With SevenNet-0 (machine-learned potential), we obtain for YCr4C4 (I4/m) a formation energy of -0.30 eV per atom. With r2SCAN-L, we obtain for trigonal HfMo3N6Nb2 (P312) a formation energy of -0.91 eV per atom. With r2SCAN+U+rVV10, we obtain for tetragonal Br2Mn2O5Ti2 (I4/mmm) a formation energy of -2.44 eV per atom. With optB88-vdW, we obtain for orthorhombic Lu2Rh2Sb (Immm) a formation energy of -0.87 eV per atom. With GGA-PBEsol, we obtain for monoclinic CdPb2Se4Sn (P2/m) a formation energy of -0.49 eV per atom. With r2SCAN+rVV10, we obtain for MoSn3As6 (R-3m) a formation energy of 0.03 eV per atom. Calculations on Pt2CdZn (P4/mmm) with r²SCAN yield a formation energy of -0.52 eV per atom. With r2SCAN+rVV10, we obtain for tetragonal Ga2O6Sr3 (I4/mmm) a formation energy of -2.72 eV per atom. With B3LYP, we obtain for alpha-BeCl2 (Ibam) (remark: it relaxed far from the starting structure) a formation energy of -1.65 eV per atom. As measured, it has a formation enthalpy of -490.8 kJ/mol (orthorhombic, 298 K). With r²SCAN, we obtain for monoclinic BGa2Mo (P2/c) a formation energy of -0.24 eV per atom. Calculations on monoclinic B8Cr3V9 (P2/m) with r²SCAN yield a formation energy of -0.73 eV per atom. Calculations on tetragonal Cs2HgSnTe4 (I-42m) with r2SCAN+rVV10 yield a formation energy of -0.73 eV per atom. Calculations on monoclinic C16H10N4 (P21/c) with r2SCAN+rVV10 yield a formation energy of 0.06 eV per atom. With r²SCAN, we obtain for orthorhombic CoFeSi (Pnma) a formation energy of -0.28 eV per atom. With MACE-MPA-0 (machine-learned potential), we obtain for SrAu8Ag3 (Cm) a formation energy of -0.19 eV per atom. With r²SCAN, we obtain for tetragonal In6LaY (P4/mmm) a formation energy of -0.56 eV per atom.